Crystal  Space group  Theory  Remark  Result
monolayer GaSe on Nb(110)  -  r²SCAN+rVV10  the sheet didn't stay whole  unrelaxed separation energy per unit area 3.44 J/m2; interfacial spacing 2.19 Å; work function Φ of the contact 4.71 eV; ΔE_vac on adding the sheet 0.0137 eV
amorphous Al0.45Si0.25Ge0.19La0.11O1.72  -  r²SCAN+rVV10  a learned potential made the glass; this method failed its lab check; its conductivities tend to be low  vibrational thermal conductivity at 600 K in the Allen–Feldman model 0.990 W m⁻¹ K⁻¹
BaCaAu5Si2  P4/mmm  r²SCAN  -  plasma energy 4.14 eV; vF,rms 7.66 ×10⁵ m/s; ρλ 23.7 ×10⁻¹⁶ Ω m²; minimum plasma frequency 3.40 eV; max. plasma freq. 4.46 eV; electrical resistivity times electron mean free path (ρ·λ) for transport along the best axis 21.6 ×10⁻¹⁶ Ω m²
Y3GeS2  Immm  r²SCAN  -  mass per unit volume 4.91 g/cc; E_hull (compound itself excluded from the hull) -9 meV atom⁻¹; energy of cohesion 5.64 eV atom⁻¹; total DOS at the Fermi energy 0.26 per eV per atom